Computed values

Co2 Ni2 Pt5 in #12 by r²SCAN -> DOS at the Fermi level 0.80 per eV per atom
Ag5 Au6 Zn1 in #12 by r²SCAN -> DOS at the Fermi level 0.29 per eV per atom
Li7Cu6O12 in P-1 by r²SCAN -> DOS at the Fermi level 0.17 per eV per atom
Zr4MnZn3 in P4/mmm by r²SCAN -> DOS at the Fermi level 0.55 per eV per atom
Ru2 Y2 Zn1 in #71 by r²SCAN -> DOS at the Fermi level 0.67 per eV per atom
Ag2 Al1 S4 Sr1 in #23 by r²SCAN -> DOS at the Fermi level 0.37 per eV per atom
Al4 Cu3 La2 Zn1 in #115 by r²SCAN -> DOS at the Fermi level 0.52 per eV per atom
Pd1 Ra4 in #10 by r2SCAN+rVV10 -> DOS at the Fermi level 0.57 per eV per atom
As1 La1 Ni1 O1 in #129 by r²SCAN -> DOS at the Fermi level 0.38 per eV per atom
Ca3Pd4Al4 in I-43m by r²SCAN -> DOS at the Fermi level 0.49 per eV per atom
I8 Mn2 Tl3 in #12 by r2SCAN+U+rVV10 -> DOS at the Fermi level 0.31 per eV per atom
Ag5 Al2 in #12 by r²SCAN -> DOS at the Fermi level 0.26 per eV per atom
Co4 Ge4 Sc2 Zr1 in #71 by r²SCAN -> DOS at the Fermi level 0.53 per eV per atom
Ga4 Sc3 in #139 by r²SCAN -> DOS at the Fermi level 0.60 per eV per atom
As1 Au1 Te1 in #8 by r2SCAN+rVV10 -> DOS at the Fermi level 0.32 per eV per atom
Mg1 Sc2 Zn2 in #127 by r²SCAN -> DOS at the Fermi level 0.59 per eV per atom